Computed values

r²SCAN gives Sc2InN3 (P-3m1) an entropy S at T = 298.15 K of 109.20 J/(mol K).

PBEsol gives YRhH6 (R-3m) an entropy S at T = 298.15 K of 105.84 J/(mol K).

PBEsol predicts that hexagonal ZnSe (at 4 GPa) has an entropy S at T = 298.15 K of 71.08 J/(mol K). In experiments on ZnSe (F-43m) at ambient pressure, the standard entropy is 16.8 cal/(mol K) (298 K).

PBEsol predicts that CaBe2As2 (P-3m1) has an entropy S at T = 298.15 K of 121.05 J/(mol K).